Calculated properties

| compound | space group | theory | result |
|---|---|---|---|
| Al₄AsPSb₂ | #8 | PBE | cell volume 414.3 Å³; number of formula units Z 2; volume per atom 25.89 Å³ |
| Al₄IrRh₃ | #123 | optB88-vdW | cell volume (Z = 1) 110.4 Å³; volume per atom 13.80 Å³ |
| tungsten dioxydichloride (WO₂Cl₂) | #31 | r2SCAN | cell volume 216.5 Å³; number of atoms in the cell 10 |
| GaPd₂Dy | #62 | r2SCAN | cell volume (Z = 4) 289.0 Å³ |
| Co₃CsGe₄ | #166 | r2SCAN+rVV10 | cell volume (hexagonal axes, Z = 6) 910.6 Å³ |
| ZnPbSSe | #160 | LDA | cell volume (hexagonal axes) 317.5 Å³; number of formula units Z 3; volume per atom 26.45 Å³ |
| In4SnSb | P4mm | vdW-DF | cell volume (Z = 1) 196.4 Å³ |
| In3NPAs | Imm2 | PBEsol | cell volume (Z = 2) 269.4 Å³ |
| Ga2S3 | P-3m1 | HSE06+D3 | cell volume 92.00 Å³; number of formula units Z 1; volume per atom 18.40 Å³ |
| HfVS4 | P2/c | PBE+D3(BJ) | cell volume 226.5 Å³; number of atoms in the cell 12; volume per atom 18.87 Å³ |
| L10 iron platinum | - | SCAN+rVV10 | cell volume (Z = 1) 26.77 Å³ |
| LiIn2RuO6 | R3 | r2SCAN | cell volume (hexagonal axes) 348.3 Å³; number of formula units Z 3 |
| SnHfO₄ | #115 | PBE | cell volume (6 atoms) 70.67 Å³; volume per atom 11.78 Å³ |
| Cu₄Sr₂GeSb₃ | #115 | r2SCAN | cell volume (10 atoms) 213.5 Å³ |
| cubic perovskite potassium cadmium trifluoride | - | PBEsol | cell volume (Z = 1) 85.81 Å³ |
| Al₂SrBa₂As₄ | #12 | OFR2 | cell volume 495.0 Å³; number of formula units Z 2 |